Simulation summary

## Hf4PtCu [P2/m]
MACE-MPA-0 (machine-learned potential) results
unit cell volume (6 atoms): 115.0 Å³

## In2 P1 Sb1 [#115]
DFT (PBEsol) results
volume of the conventional unit cell: 119.2 Å³
number of atoms in the cell: 4

## As1 Cd4 Cs1 P2 [#123]
hybrid DFT (HSE06) results
unit cell volume (Z = 1): 218.7 Å³

## Hf1 S1 Se1 [#156]
DFT (LDA) results
unit cell volume (Z = 1): 65.83 Å³
volume per atom: 21.94 Å³

## Al1 Au1 Ga1 Mg4 Pt3 [#1]
OFR2 results
cell volume V (10 atoms): 174.1 Å³

## In7Bi2 [P-31m]
PET-MAD-S 1.6 (machine-learned potential) results
unit cell volume (Z = 1): 249.4 Å³

## alpha-manganese orthosilicate
HSE06+D3 results
remark: D3 may have made this false
unit cell volume: 318.1 Å³
number of formula units Z: 4

## Mg2 Sc2 Zr1 [#139]
DFT (PBEsol) results
volume of the conventional unit cell (Z = 2): 227.5 Å³

## In4GaAs5 [C2]
hybrid DFT (HSE06) results
conventional cell volume: 1091 Å³
number of formula units Z: 4
volume per atom: 27.28 Å³

## beta-lutetium borate
SevenNet-l3i5 (machine-learned potential) results
unit cell volume (hexagonal axes, Z = 6): 340.6 Å³
volume per atom: 11.35 Å³

## Al6 Ti1 W1 [#12]
DFT (PBE) results
cell volume (16 atoms): 246.7 Å³

## CsFeScS3 [Cmcm]
DFT (r2SCAN) results
cell volume V (Z = 4): 599.8 Å³

## C3 Nb1 V1 W1 [#38]
LAK results
unit cell volume (12 atoms): 128.1 Å³

## Co1 Dy1 Ge3 [#107]
DFT (r2SCAN) results
unit cell volume: 173.7 Å³
number of atoms in the cell: 10
volume per atom: 17.37 Å³

## Cs2PbTe2 [Ibam]
DFT (PBEsol) results
volume of the conventional unit cell: 982.3 Å³
number of atoms in the cell: 20
volume per atom: 49.11 Å³

## Ba3 Co1 O9 Pu2 [#164]
r2SCAN+U results
unit cell volume: 229.2 Å³
number of formula units Z: 1
volume per atom: 15.28 Å³